At the r²SCAN+rVV10 level, Ni2ScTe3 in P21/m shows a mean atoms-in-molecules (AIM) charge on Ni of -0.09 e, a mean atoms-in-molecules (AIM) charge on Sc of 1.60 e and a mean atoms-in-molecules (AIM) charge on Te of -0.47 e. At the r²SCAN level, Ti3InO in Imma shows a net spin moment of 0.0 μ_B/atom. At the r²SCAN + spin-orbit coupling level, electrons in KBiS2 in R-3m (remark: The undoped crystal's own electrons and holes change the coefficient by 10 μV/K or more up to 10¹⁸ per cm³ at 900 K, and the second set's often at heavier doping and lower temperature too. Those values hang on the gap, and on giving electrons and holes the same relaxation time. r2SCAN usually makes a gap too narrow. HSE06 gives these bands a gap of 1.54 eV) shows a Seebeck coefficient S at T = 600 K and doping concentration 1e+18 cm⁻³ of -501 μV K⁻¹, a Seebeck coefficient S at T = 600 K and doping concentration 1e+19 cm⁻³ of -306 μV K⁻¹ and a Seebeck coefficient S at T = 600 K and doping concentration 1e+20 cm⁻³ of -135 μV K⁻¹. According to PBEsol-1/2, Cd3ZnO4 in Pmn21 has a difference between the minimum direct gap and the fundamental gap in PBEsol-1/2 of 0.00 eV. According to r²SCAN, Cs8ZrMo6O24 in C2/m has a density of states effective mass for electrons of 13 mₑ, an effective conduction band density of states (300 K) of 1.1e+21 cm^-3, an energy difference between the first and second conduction bands of 0.01 eV, a hole DOS effective mass of 13 mₑ, an effective valence band density of states (300 K) of 1.1e+21 cm^-3 and a ΔE(VB1–VB2) of 0.06 eV. According to r²SCAN, BaGaSi in P-6m2 has an average DOS within approximately ±0.4 eV of the Fermi level of 0.423 states/eV per atom and a largest normal-mode wavenumber at the simulation cell's Brillouin-zone center of 350.1 cm^-1. At the r²SCAN+D3 level, Ge3Se4 in R-3m shows a net spin moment of 0.0 μ_B/atom. At the r²SCAN + spin-orbit coupling level, PdAg2S in Cmcm (remark: The undoped crystal's own electrons and holes change the coefficient by 10 μV/K or more up to 10²¹ per cm³ at 300 K, up to 10²¹ at 600 K and up to 10²¹ at 900 K, and the second set's often at heavier doping and lower temperature too. Those values, of which some even have their sign reversed, hang on the overlap, and on giving electrons and holes the same relaxation time. r2SCAN can close a real gap. HSE06 gives these bands no gap) shows a Seebeck coefficient S_a of the undoped material at 300 K of -4 μV K⁻¹, a Seebeck coefficient S_a of the undoped material at 600 K of -14 μV K⁻¹, a Seebeck coefficient S_a of the undoped material at 900 K of -34 μV K⁻¹, a thermoelectric power of the undoped crystal parallel to the b axis at 300 K of -2 μV K⁻¹, a thermoelectric power of the undoped crystal parallel to the b axis at 600 K of -6 μV K⁻¹ and a thermoelectric power of the undoped crystal parallel to the b axis at 900 K of -11 μV K⁻¹. At the HSE06 level, a vacancy on the O sublattice (VO) in orthorhombic lanthanum indium oxide (site 4c at 0.46 0.25 0.61) (remark: further charges may be stable) shows a (2+/1+) charge transition level above the VBM of 2.76 eV, a (2+/1+) charge transition level below the CBM of 1.55 eV, a (1+/0) charge transition level above the VBM of 2.83 eV and a donor ionization energy (1+/0) of 1.47 eV. At the r²SCAN level, lead zirconate titanate 50/50 (Pb2ZrTiO6) in Cm shows an α_h of 2.08, a stabilisation energy of the hole polaron of 123 meV, a hole polaron effective mass of 0.97 mₑ and an effective LO phonon energy ħω_LO of 57 meV. At the HSE06 level, Ce2Hf2O5S2 in I4/mmm shows a calculated band gap of 2.5 eV. According to Boltzmann equation in PET-MAD, on a structure that the potential relaxed and DFT didn't, HgZn2SeS2 in Cmc21 (temperature: 300) has a directionally averaged lattice contribution to the thermal conductivity at 300 K (MLFF + BTE) of 1.53 W/(m K), a largest principal value of the lattice thermal conductivity tensor at 300 K (machine learning interatomic potential, phonon BTE) of 1.83 W/(m K), a Boltzmann-transport lattice thermal conductivity κ_l along the poorest-conducting direction at 300 K from a machine-learned force field of 1.01 W/(m K), a max/min LTC anisotropy at 300 K (MLIP-BTE) of 1.82, an average isotopically pure lattice thermal conductivity at 300 K (BTE, machine-learning potential) of 1.57 W/(m K) and an average phonon linewidth-to-frequency ratio at 300 K from the Boltzmann transport equation with a machine-learned interatomic potential of 3.35 %. According to PBEsol, CuHg2AlSe4 in I-4 has a Hill-averaged shear modulus G_H of 20.44 GPa, an E_VRH of 55.12 GPa, an elastic stiffness c11 of 78.00 GPa, an elastic stiffness c12 of 53.12 GPa, an elastic stiffness c13 of 52.49 GPa and an elastic stiffness c33 of 74.68 GPa. At the r²SCAN level, Sr2Ag4Zn3Al in P-4m2 shows an imaginary part of the interband dielectric function at 3 eV of 3.3 and an imaginary part of the interband dielectric function at 5 eV of 3.8. At the r²SCAN level, Sc2TeS in R3m shows a mean atoms-in-molecules (AIM) charge on Sc of 1.55 e, a mean atoms-in-molecules (AIM) charge on Te of -1.30 e and a mean atoms-in-molecules (AIM) charge on S of -1.79 e. At the r²SCAN level, Sr2InTaO6 in Fm-3m shows a K/μ of 1.92, a longitudinal sound velocity of 6.39 km/s, a shear sound velocity of 3.54 km/s, an average speed of sound of 3.95 km/s, a characteristic Debye temperature Θ of 492 K and an amorphous limit of the lattice thermal conductivity of 1.3 W/(m K). At the LDA level, In2GaAlSbAs3 in P1 (remark: doubtful: it includes the strain energy of another functional's geometry) shows a formation enthalpy of -0.2 eV/atom. According to r²SCAN, Mg2Zr2C in R-3m has a V_zz(Mg) of -1.06 ×10²¹ V/m², a η_Q(Mg) of 0.00, an abs(C_Q) for Mg of 5.12 MHz, a highest-frequency Mg NQR line of 1.54 MHz, a V_zz(Zr) of 6.39 ×10²¹ V/m² and a η_Q(Zr) of 0.00. According to r²SCAN, Ca2In3Sn in Pmm2 has an optical absorption per unit volume of a small spherical particle in water between 400 and 700 nm of 16 μm²/μm³ and an optical absorption per unit volume of a small spherical particle in water between 700 and 1350 nm of 3.9 μm²/μm³. At the r²SCAN level, La2Co5B4 in C2/m shows an electronic DOS at the Fermi energy of 0.50 per eV per atom. According to r²SCAN+rVV10, a cubic ZnTe(110)/tetragonal CuInSe2(101) stack, coincidence cell 2 has an ideal work of separation of 0.305 J/m^2, a shortest interfacial contact distance of 2.48 Å and a potential step due to the interface dipole of -0.403 eV. At the r²SCAN level, CaLa2PdPt2Sn3 in Amm2 shows an imaginary part of the interband dielectric function at 0.5 eV of 25, an imaginary part of the interband dielectric function at 0.75 eV of 29, an imaginary part of the interband dielectric function at 1 eV of 25, an imaginary part of the interband dielectric function at 1.25 eV of 26, an imaginary part of the interband dielectric function at 1.5 eV of 31 and an imaginary part of the interband dielectric function at 2 eV of 18. According to r²SCAN, Ge9Si in I-4m2 has a volume of 23 Å3/atom. At the r²SCAN level, Ti2V2Ga in C2/m shows an electronic DOS at the Fermi energy of 0.62 per eV per atom.